DFT results

DFT-HSE06 run on Li2SiP2 in Fdd2, No. 43, carriers: both finished: HSE06 conduction-band effective mass in the light-mass direction = 0.29 m0, maximum eigenvalue of the electron effective mass tensor at the HSE06 level = 0.62 m0, assured electron density-of-states effective mass (HSE06) = 0.42 m0, electron complexity factor (HSE06) = 1, assured N_v*K* for electrons (HSE06) = 1, minimum same-k energy spacing from the lowest conduction band to the next near the conduction band minimum in HSE06 = 0.18 eV